DFT results

monoclinic CrPS3Te [C2/m], isolated sheet, 2-layer-thick film by rVV10 => surface ionization energy 5.77 eV
triclinic C16H26Cu2N4O12 [P-1], (001)-oriented surface, outermost layer H (out of H2O), subsurface CN and CH3, from the bulk band edges by HSE06 => surface ionization energy 7.07 eV
monoclinic Zn3Mn3O8 [C2/m], (001)-oriented surface, outermost layer Zn, subsurface O, from the bulk band edges by r²SCAN => surface ionization energy 5.26 eV
monoclinic InBiS2 [C2/m], (010)-oriented surface, 9.3 Å thick film by HSE06 => surface ionization energy 4.89 eV